DFT results

r2SCAN run on defect chalcopyrite Ga₂ZnS₄ (I4̄), for T = 600 K finished: phononic part of the thermal conductivity = 6.9 W/m-K, κL (isotopically pure) = 7.0 W/m-K, lattice thermal conductivity at a grain size of 100 nm = 3.8 W/m-K, phonon thermal diffusivity = 3.6 mm²/s, volumetric heat capacity at constant volume = 1.92 MJ/(m³ K), anharmonic linewidth/frequency (heat-capacity-weighted, %) = 2.0
r2SCAN+rVV10 run on GaCoFe₃ (Cm), (100) face finished: surface formation energy = 2.17 J/m^2
PBEsol run on Sn₃Cd₃S₄Se₂ (C2/m), lattice parameters set to Pb₃Sn₃S₄Se₂ values finished: mean distance to the closest neighbouring atom = 2.695 Å, mean distance d_avg of the 6 nearest atoms from the Cd site = 2.884 Å
r2SCAN run on TiAlRbO₄ (Pna2₁) finished: valence-band separation Ev1 − Ev2 = 0.00 eV